Th₂CoAu in P2₁/m / r2SCAN meta-GGA / Re(ε) at 633 nm -5.2 / imaginary permittivity ε″ at 633 nm 24
Fe₂TiSn in P4/mmm / r2SCAN meta-GGA / Re(ε) at 633 nm -3.5 / imaginary permittivity ε″ at 633 nm 19
Ta₃SiN₄ in Pm-3m / r2SCAN meta-GGA / Re(ε) at 633 nm -17 / imaginary permittivity ε″ at 633 nm 18
RhCu5 in Cmmm / r2SCAN meta-GGA / Re(ε) at 633 nm -12 / imaginary permittivity ε″ at 633 nm 22
Pd₄Si in Cmmm / r2SCAN meta-GGA / Re(ε) at 633 nm -3.1 / imaginary permittivity ε″ at 633 nm 16
Ca₂Ag₁₅In₂ in R-3m / r2SCAN meta-GGA / Re(ε) at 633 nm -18 / imaginary permittivity ε″ at 633 nm 6.4
Ti5VMn4 in P4/mmm / r2SCAN meta-GGA / Re(ε) at 633 nm 3.3 / imaginary permittivity ε″ at 633 nm 16
RuO₃ in P6₃22 / r2SCAN meta-GGA / Re(ε) at 633 nm -5.0 / imaginary permittivity ε″ at 633 nm 12
LaRhAgSn₂ in P4/nmm / r2SCAN meta-GGA / Re(ε) at 633 nm -1.4 / imaginary permittivity ε″ at 633 nm 12
Sc6Sb5Te in C2/m / r²SCAN+rVV10 / Re(ε) at 633 nm 9.9 / imaginary permittivity ε″ at 633 nm 14
Li₂Au₄AlSn in R-3m / r2SCAN meta-GGA / Re(ε) at 633 nm -13 / imaginary permittivity ε″ at 633 nm 24
Ca₄Mg₂Zn₃ in C2/m / r2SCAN meta-GGA / Re(ε) at 633 nm -11 / imaginary permittivity ε″ at 633 nm 7.2